First-principles data

At the PET-OMat-S (machine-learned potential) level, yttrium scandium nitride (YSc2N3) (space group C2/c, no. 15) shows a unit-cell volume of 303.1 Å³ and a number of formula units Z of 4.
At the MACE-MPA-0 (machine-learned potential) level, CrZrCN (space group P4/mmm) shows a unit-cell volume of 42.66 Å³ and a number of formula units Z of 1.
According to MACE-MPA-0 (machine-learned potential), strontium zirconium titanium oxide (Sr2ZrTiO6) (space group Pmm2, no. 25) has a unit-cell volume of 138.0 Å³ and a number of formula units Z of 1.
At the r2SCAN+rVV10 level, trirutile ZnSb2O6 shows a unit-cell volume of 202.1 Å³ and a number of formula units Z of 2.
According to r2SCAN+U+rVV10, molybdenum oxide (Mo2O3) (space group R-3c, no. 167) has a unit-cell volume (hexagonal axes, Z = 6) of 358.2 Å³.
According to PET-OMAD-S+D3(BJ) (machine-learned potential), C6H4BCl3N2Se (space group C2/m) has a unit-cell volume (Z = 4) of 906.2 Å³.
According to PET-MAD-S 1.6 (machine-learned potential), Sc4Po3Te (space group Pm-3m, no. 221) has a unit-cell volume of 216.8 Å³, a number of atoms in the cell of 8 and a volume per atom of 27.10 Å³.
According to r2SCAN+U, Ba7PbCu4Ir4O24 (space group P2, no. 3) has a unit-cell volume of 530.4 Å³ and a number of atoms in the cell of 40.